| Formula | Space group | Method | Result |
|---|---|---|---|
| Cu2CdI2Br2 | P2, no. 3 | r2SCAN+rVV10 | electron density of states mass 0.25 m_e; effective density of conduction states at 300 K 3.2e+18 per cm³; distance to the next conduction band 1.84 eV; hole mass 1.9 m_e; hole density of states mass 2.8 m_e; effective density of valence states at 300 K 1.2e+20 per cm³ |
| ordered Ba0.75Ca0.25Se | P4/mmm, no. 123 | r2SCAN+rVV10 | electron density of states mass 0.68 m_e; effective density of conduction states at 300 K 1.4e+19 per cm³; distance to the next conduction band 0.00 eV; hole mass 0.83 m_e; hole density of states mass 2.3 m_e; effective density of valence states at 300 K 9e+19 per cm³ |
| PaBrCl3 | C2/m, no. 12 | r2SCAN+rVV10 | electron density of states mass 13 m_e; effective density of conduction states at 300 K 1.1e+21 per cm³; distance to the next conduction band of its spin 0.09 eV; hole density of states mass 24 m_e; effective density of valence states at 300 K 2.9e+21 per cm³; distance to the next valence band of its spin 1.86 eV |
| C12H14BrNO2 | P21 | r2SCAN+rVV10 | electron density of states mass 14 m_e; effective density of conduction states at 300 K 1.3e+21 per cm³; distance to the next conduction band 0.00 eV; hole mass 13 m_e; hole density of states mass 7.2 m_e; effective density of valence states at 300 K 4.8e+20 per cm³ |
| Ba3Fe2Ge4O14 | C2, no. 5 | r2SCAN+U | electron density of states mass 12 m_e; effective density of conduction states at 300 K 1.1e+21 per cm³; distance to the next conduction band of its spin 0.00 eV; distance to the conduction bottom of the other spin 0.02 eV; hole mass 4.5 m_e; hole density of states mass 3.8 m_e |
| Rb2Mg5P4 | Cmcm, no. 63 | r2SCAN | electron density of states mass 0.24 m_e; effective density of conduction states at 300 K 3e+18 per cm³; distance to the next conduction band 0.29 eV; hole mass 0.86 m_e; hole density of states mass 3.2 m_e; effective density of valence states at 300 K 1.5e+20 per cm³ |
| C10H6Cl6CoN2 | P-4b2 | r2SCAN+rVV10 | electron density of states mass 19 m_e; effective density of conduction states at 300 K 2.1e+21 per cm³; distance to the next conduction band of its spin 0.00 eV; hole mass 30 m_e; hole density of states mass 15 m_e; effective density of valence states at 300 K 1.5e+21 per cm³ |
| C4H3NO3 | P2_1/c, no. 14 | r2SCAN+rVV10 | electron density of states mass 3.7 m_e; effective density of conduction states at 300 K 1.8e+20 per cm³; distance to the next conduction band 0.00 eV; hole mass 3.6 m_e; hole density of states mass 3.8 m_e; effective density of valence states at 300 K 1.8e+20 per cm³ |
| C14H10ClP | P2_1, no. 4 | r2SCAN+rVV10 | electron density of states mass 3.7 m_e; effective density of conduction states at 300 K 1.8e+20 per cm³; distance to the next conduction band 0.01 eV; hole mass 27 m_e; hole density of states mass 12 m_e; effective density of valence states at 300 K 9.8e+20 per cm³ |
| Rb2PbBr3Cl | Immm, no. 71 | r2SCAN+rVV10 | electron density of states mass 1.2 m_e; effective density of conduction states at 300 K 3.2e+19 per cm³; distance to the next conduction band 0.19 eV; hole mass 0.34 m_e; hole density of states mass 1.0 m_e; effective density of valence states at 300 K 2.6e+19 per cm³ |
| C10H16F6N10O2Si | P-1, no. 2 | r2SCAN+rVV10 | electron density of states mass 8.7 m_e; effective density of conduction states at 300 K 6.4e+20 per cm³; distance to the next conduction band 0.05 eV; hole mass 6.7 m_e; hole density of states mass 7.5 m_e; effective density of valence states at 300 K 5.1e+20 per cm³ |
| Cs3K2TlBr6 | C2/m, no. 12 | r2SCAN+rVV10 | electron density of states mass 1.2 m_e; effective density of conduction states at 300 K 3.3e+19 per cm³; distance to the next conduction band 0.58 eV; hole mass 3.4 m_e; hole density of states mass 5.2 m_e; effective density of valence states at 300 K 3e+20 per cm³ |
| ZnAu2O4 | I41/a | r2SCAN | electron density of states mass 4.8 m_e; effective density of conduction states at 300 K 2.7e+20 per cm³; distance to the next conduction band 0.25 eV; hole mass 0.86 m_e; hole density of states mass 5.7 m_e; effective density of valence states at 300 K 3.4e+20 per cm³ |
| Sr2NiH6 | Cmce, no. 64 | r2SCAN | electron density of states mass 1.7 m_e; effective density of conduction states at 300 K 5.5e+19 per cm³; distance to the next conduction band 0.00 eV; hole mass 0.69 m_e; hole density of states mass 11 m_e; effective density of valence states at 300 K 9.4e+20 per cm³ |
| LaCrF6 | R-3m, no. 166 | r2SCAN+U | electron density of states mass 21 m_e; effective density of conduction states at 300 K 2.4e+21 per cm³; distance to the next conduction band of its spin 0.00 eV; distance to the conduction bottom of the other spin 0.05 eV; hole mass 19 m_e; hole density of states mass 19 m_e |
| CsIn3F10 | Pmma, no. 51 | r2SCAN | electron density of states mass 0.47 m_e; effective density of conduction states at 300 K 8.1e+18 per cm³; distance to the next conduction band 2.19 eV; hole mass 12 m_e; hole density of states mass 16 m_e; effective density of valence states at 300 K 1.6e+21 per cm³ |
| AgCrZrS4 | P2 | r2SCAN | electron density of states mass 1.3 m_e; effective density of conduction states at 300 K 3.6e+19 per cm³; distance to the next conduction band of its spin 0.12 eV; hole mass 0.77 m_e; hole density of states mass 1.3 m_e; effective density of valence states at 300 K 3.9e+19 per cm³ |
| NbSbO4 | P-1 | r2SCAN | electron density of states mass 6.8 m_e; effective density of conduction states at 300 K 4.4e+20 per cm³; distance to the next conduction band 0.01 eV; hole mass 1.8 m_e; hole density of states mass 2.0 m_e; effective density of valence states at 300 K 7e+19 per cm³ |
| barium aluminum sulfide (BaAl2S4) | P4/nbm, no. 125 | r2SCAN+rVV10 | electron density of states mass 0.67 m_e; effective density of conduction states at 300 K 1.4e+19 per cm³; distance to the next conduction band 0.09 eV; hole mass 1.5 m_e; hole density of states mass 3.9 m_e; effective density of valence states at 300 K 2e+20 per cm³ |
| cubic cesium cadmium trichloride | Pm-3m, no. 221 | r2SCAN+rVV10 | electron density of states mass 0.27 m_e; effective density of conduction states at 300 K 3.6e+18 per cm³; distance to the next conduction band 4.03 eV; hole mass 0.84 m_e; hole density of states mass 4.7 m_e; effective density of valence states at 300 K 2.6e+20 per cm³ |
| Ca3V2O3S4 | P6_3, no. 173 | r2SCAN | electron density of states mass 4.2 m_e; effective density of conduction states at 300 K 2.1e+20 per cm³; distance to the next conduction band of its spin 0.46 eV; distance to the conduction bottom of the other spin 0.44 eV; hole mass 1.8 m_e; hole density of states mass 6.2 m_e |
| Rb4YbI6 | R-3c, no. 167 | r2SCAN+rVV10 | electron density of states mass 0.32 m_e; effective density of conduction states at 300 K 4.6e+18 per cm³; distance to the next conduction band 0.77 eV; distance to the next valence band 0.00 eV |
| LiAsF6·3H2O | P63mc | r2SCAN+rVV10 | electron density of states mass 0.96 m_e; effective density of conduction states at 300 K 2.4e+19 per cm³; distance to the next conduction band 0.80 eV; hole mass 3.5 m_e; hole density of states mass 9.5 m_e; effective density of valence states at 300 K 7.4e+20 per cm³ |
| Pb4TiO6 | Cc | r2SCAN | electron density of states mass 2.9 m_e; effective density of conduction states at 300 K 1.3e+20 per cm³; distance to the next conduction band 0.30 eV; hole mass 2.6 m_e; hole density of states mass 4.4 m_e; effective density of valence states at 300 K 2.3e+20 per cm³ |
| Li4SmTb3Se8 | R-3m, no. 166 | r2SCAN | electron density of states mass 1.0 m_e; effective density of conduction states at 300 K 2.5e+19 per cm³; distance to the next conduction band 0.00 eV; hole mass 0.76 m_e; hole density of states mass 2.0 m_e; effective density of valence states at 300 K 7.1e+19 per cm³ |
| GaCrTeO6 | P4_2nm, no. 102 | r2SCAN+U | electron density of states mass 0.42 m_e; effective density of conduction states at 300 K 6.8e+18 per cm³; distance to the next conduction band of its spin 0.64 eV; hole mass 13 m_e; hole density of states mass 12 m_e; effective density of valence states at 300 K 9.8e+20 per cm³ |
| NaPdPS4 | I4/mcm, no. 140 | r2SCAN | electron density of states mass 1.4 m_e; effective density of conduction states at 300 K 4.1e+19 per cm³; distance to the next conduction band 0.27 eV; hole mass 1.6 m_e; hole density of states mass 1.6 m_e; effective density of valence states at 300 K 5.1e+19 per cm³ |
| SrIn4S7 | Pmmn | r2SCAN+rVV10 | electron density of states mass 0.28 m_e; effective density of conduction states at 300 K 3.7e+18 per cm³; distance to the next conduction band 0.04 eV; hole mass 1.3 m_e; hole density of states mass 2.4 m_e; effective density of valence states at 300 K 9.3e+19 per cm³ |
| Mn2VF8 | I-42m, no. 121 | r2SCAN+U | electron density of states mass 5.0 m_e; effective density of conduction states at 300 K 2.8e+20 per cm³; distance to the next conduction band of its spin 0.74 eV; distance to the conduction bottom of the other spin 1.57 eV; hole mass 3.4 m_e; hole density of states mass 5.8 m_e |
| BiNiNpO6 | P-31c, no. 163 | r2SCAN+U | electron density of states mass 38 m_e; effective density of conduction states at 300 K 5.8e+21 per cm³; distance to the next conduction band of its spin 0.00 eV; hole mass 1.7 m_e; hole density of states mass 2.1 m_e; effective density of valence states at 300 K 7.5e+19 per cm³ |
| Tl2ThBr4Cl2 | C2/m, no. 12 | r2SCAN+rVV10 | electron density of states mass 0.52 m_e; effective density of conduction states at 300 K 9.5e+18 per cm³; distance to the next conduction band 0.48 eV; hole mass 1.5 m_e; hole density of states mass 3.3 m_e; effective density of valence states at 300 K 1.5e+20 per cm³ |
| C18H34CoN4O14 | P-1 | r2SCAN+rVV10 | electron density of states mass 14 m_e; effective density of conduction states at 300 K 1.4e+21 per cm³; distance to the next conduction band of its spin 0.20 eV; distance to the conduction bottom of the other spin 0.20 eV; hole density of states mass 15 m_e; effective density of valence states at 300 K 1.5e+21 per cm³ |